DFT results

[r2SCAN+rVV10] Cs₂YbBrCl₃ in I4mm: electron effective mass = 0.41 m₀
[TPSS] AlB₄N₅ in I4̄: electron effective mass = 0.40 m₀
[r²SCAN] LiSrSmS₃ in C2/m: electron effective mass = 0.44 m₀
[LDA] B3Sb2As in P3m1: electron effective mass = 0.31 m₀
[PBEsol+D3(BJ)] Li₄HF₃ in Pm3̄m: electron effective mass = 1.27 m₀
[r²SCAN] SrMg2ReN4 in Pmn21: electron effective mass = 2.70 m₀
[r2SCAN+U] Sr₂Ti₂O₅ in Cc: electron effective mass = 0.99 m₀
[LDA] CO₂ phase III: electron effective mass = 0.76 m₀
[GGA-PBEsol] Bi₄TeSO₁₂ in C222: electron effective mass = 0.65 m₀
[GGA-PBEsol] Pb₅S₂SeTe₂ in I4mm, (110) biaxial strain, ε = +0.8%: electron effective mass = 0.69 m₀
[r2SCAN+rVV10] Ba₂PaScAs₄ in P2/m: electron effective mass = 0.36 m₀
[TASK] Cs₄SiGeS₆ in Cm (remark: doubtful): electron effective mass = 3.20 m₀
[r²SCAN] SrHCl₃ in P2₁/c: electron effective mass = 0.44 m₀
[r²SCAN] Na₃Cu₃P₂ in R3̄m: electron effective mass = 0.29 m₀
[rVV10] C18H12P4 in P-1: electron effective mass = 1.11 m₀
[r²SCAN] K₂BaRuO₄ in I4̄m2: electron effective mass = 1.40 m₀